RPBE predicts that Sr2LaIn5As6(11-20) surface (space group #156) has a RPBE adsorption energy of N of 0.27 eV.

RPBE predicts that the (101) surface of CaMgGe (space group Pnma) has a RPBE adsorption energy of N of -0.35 eV.

RPBE predicts that La4RhAu3(001) surface (space group #25) has a RPBE adsorption energy of N of -0.61 eV.

RPBE predicts that VNi12CuZn2(101) surface (space group #123) has a RPBE adsorption energy of N of -0.65 eV.

RPBE gives the (014) surface of Ti4Ge3Si (space group P21/m) a RPBE adsorption energy of N of -0.96 eV.

RPBE predicts that Zr2CO(100) surface (space group #227) has a RPBE adsorption energy of N of -0.45 eV.